Q: What does r2SCAN give for the Mössbauer signal from 193Ir nuclei in hafnium iridium silicide (Hf2Ir3Si) (space group #166)?
A: The isomer shift against Ir metal (Ir) is 0.52 mm/s.

Q: What does r2SCAN give for the Mössbauer signal from 193Ir nuclei in calcium scandium iridium oxide (Ca2ScIrO6) (space group #12)?
A: The isomer shift against Ir metal (Ir) is -0.05 mm/s.